rock salt lithium hydride (LiH) by PET-OMAD-S (machine-learned potential) (remark: doubtful) -> mean linear expansion coefficient α at room temperature 10.61 ppm/K, macroscopic Grüneisen parameter at room temperature 0.426, heat capacity C<sub>p</sub> at room temperature 27.56 J/(mol K), 298.15 K entropy 18.376 J/(mol K) [measured: linear thermal expansion coefficient = 47.5 10⁻⁶/K (polycrystal, 300 to 644 K, mean, pressed rods, dilatometry), heat capacity = 27.9 J/(mol K) (298.15 K), standard entropy = 20.01 J/(mol K) (298 K)]
Fe<sub>2</sub>RuGe (Pmmm, orthorhombic) by DFT-r2SCAN -> energy above the convex hull 98 meV per atom, cohesive energy 4.95 eV/atom, electronic density of states at the Fermi level N(E<sub>F</sub>) 0.46 per eV per atom, unenhanced Sommerfeld coefficient γ 4.36 mJ/(mol K²), mass per unit volume 9.26 g/cc